First-principles data

When triclinic Tl₂C₁₅F₂ (P1) is calculated with r²SCAN+rVV10, the incompressibility is 101 GPa.